DFT results

Formula, Symmetry, System, Method, Remark, Result
GeBiTe2Se, C2, +0.5% biaxial strain in the (001) plane, HSE06+D3(BJ), without LO-TO splitting, highest-frequency Γ mode without LO–TO splitting 312 cm^-1
kesterite Cu2BeSnSe4, -, -, r²SCAN + spin-orbit coupling, "The undoped crystal's own electrons and holes change the coefficient by 10 μV/K or more up to 10¹⁸ per cm³ at 600 K and up to 10¹⁹ at 900 K, and the second set's often at heavier doping and lower temperature too. Those values, of which some even have their sign reversed, hang on the gap, and on giving electrons and holes the same relaxation time. r2SCAN usually makes a gap too narrow. HSE06 gives these bands a gap of 1.12 eV", Seebeck coefficient Sa of the undoped material at 300 K -587 μV/K; Seebeck coefficient Sa of the undoped material at 600 K -296 μV/K; Seebeck coefficient Sa of the undoped material at 900 K -203 μV/K; Seebeck coefficient Sc of the undoped material at 300 K -496 μV/K; Seebeck coefficient Sc of the undoped material at 600 K -201 μV/K; Seebeck coefficient Sc of the undoped material at 900 K -90 μV/K
Sr2TeF2, I4/mmm, Te antisite on the F site, r²SCAN with HSE06 band edges, -, number of unpaired spins in charge state +1 0.00; number of unpaired spins in charge state 0 1; number of unpaired spins in charge state -1 0.00
Co6GaAl5, Cmmm, "(001) surface, ending in GaAl2 over 3 Co", r²SCAN, -, E_vac − EF 3.77 eV
La8Mg, I4/mmm, -, r²SCAN, -, nearest-neighbour La–Mg distance 3.57 angstrom; NN La–La separation 3.62 angstrom
NiFe3O6, Cmmm, -, GGA-PBEsol, -, net magnetic moment μ 0.22 Bohr magnetons per atom
Sr2SnSe3, C2/c, -, r²SCAN+rVV10, -, electric field gradient Vzz at Sr -0.96 ×10²¹ V/m²; quadrupole asymmetry parameter for strontium 0.57; Sr quadrupolar coupling constant CQ (absolute value) 7.10 MHz; highest-frequency Sr NQR line 1.15 MHz; electric field gradient Vzz at Sn -9.52 ×10²¹ V/m²; quadrupole asymmetry parameter for tin 0.05
SrVO3, I4/mcm, -, r²SCAN+U, -, E_form -2.95 eV atom⁻¹
WSeS, P-3m1, -, r²SCAN, -, average electronic contribution to the dielectric constant 11.20; mean static relative permittivity εs 11.3; average polar phonon energy 29 meV; ⟨ħω_ph⟩ 29 meV
Na2NiTiO4, C2/c, -, "HSE06, on the structure from r²SCAN+U, of the electrons alone, at long wavelengths", -, optical anisotropy Δn 0.334; index of refraction (n) 1.960
ScVTe2O8, P2_1/c, -, r²SCAN+rVV10, -, electron effective mass in a direction tilted 2 degrees from the a axis 1.4 m_e; effective mass of electrons along the crystallographic b axis 3.1 m_e; effective electron mass at 2° to the ab-plane normal 13 m_e
Ba2SeO5, I4mm, electrons, HSE06 + spin-orbit coupling, -, maximum PF/τ at 300 K 3.3 ×10¹⁰ W/(m K² s); maximum PF/τ at 600 K 9.1 ×10¹⁰ W/(m K² s); maximum PF/τ at 900 K 16 ×10¹⁰ W/(m K² s)
ordered Mg0.5Zn0.5Te0.5Se0.5, R3m, vacant Te site, r²SCAN+rVV10 with HSE06 band edges, -, "PL FWHM (300 K, hole capture, initial charge +1) 0.53 eV"
VMnFeGa, P-43m, -, GGA-PBEsol, -, E_form -0.30 eV atom⁻¹
stibnite Sb2S3, -, Sb self-interstitial, r²SCAN+rVV10 with HSE06 band edges, -, "ZPL energy for hole capture by the +2 charge state 1.10 eV; mean phonon energy ħω for hole capture at q = +2 34 meV; PL FWHM (300 K, hole capture, initial charge +2) 0.36 eV"
CaGaSi, Imma, -, HSE, -, mean atomic volume 19.4 Å³/atom